Simulation summary

According to DFT-PBEsol, CeRu2Si2 [I4/mmm] has a conventional cell volume of 165.6 Å³, a number of atoms in the cell of 10 and a volume per atom of 16.56 Å³. According to MACE-MPA-0 (machine-learned potential), La3Al3Ga2SnO14 [P321] has a unit cell volume (Z = 1) of 303.9 Å³ and a volume per atom of 13.21 Å³. According to DFT (r2SCAN), NaCaLa₆Al₁₂Th₈Si₁₂O₂₀ [R-3m] has a volume of the conventional unit cell (hexagonal axes, 180 atoms) of 3308 Å³. At the r2SCAN+rVV10 level, CsRbAuAs [P2₁/m] shows a volume of the conventional unit cell of 269.8 Å³ and a number of formula units Z of 2. According to DFT (r2SCAN), CrFeRuGe [F-43m] has a unit cell volume of 199.4 Å³ and a number of formula units Z of 4. According to DFT (r2SCAN), Sr₄PdAu₃ [Pmm2] has a unit cell volume of 232.1 Å³, a number of atoms in the cell of 8 and a volume per atom of 29.02 Å³. According to DFT (LDA), SrAl₅ [F-43m] has a unit cell volume (Z = 4) of 480.1 Å³ and a volume per atom of 20.00 Å³. At the DFT-PBEsol level, YFeNi₄ [P-6m2] shows a cell volume (Z = 1) of 79.55 Å³ and a volume per atom of 13.26 Å³.